DFT results

Crystal, Symmetry, Functional, Result
monoclinic MnNbPdSe4, Cm, r²SCAN, stiffness coefficient c11 101 GPa; stiffness coefficient c12 44.9 GPa; stiffness coefficient c13 19.7 GPa; stiffness coefficient c22 132 GPa; stiffness coefficient c23 27.1 GPa; stiffness coefficient c33 54.2 GPa
triclinic C7H9NO2, P-1, r2SCAN+rVV10, stiffness coefficient c45 -2.7 GPa; stiffness coefficient c46 -1.2 GPa; stiffness coefficient c56 -0.7 GPa
trigonal Sr2CaSe3, P-3m1, r2SCAN+rVV10, stiffness coefficient c11 89.2 GPa; stiffness coefficient c12 24.7 GPa; stiffness coefficient c13 32.4 GPa; stiffness coefficient c33 82.6 GPa; stiffness coefficient c44 40.9 GPa; stiffness coefficient c14 11.1 GPa
ScMgPdAu, F-43m, r²SCAN, stiffness coefficient c11 142 GPa; stiffness coefficient c12 93.0 GPa; stiffness coefficient c44 47.4 GPa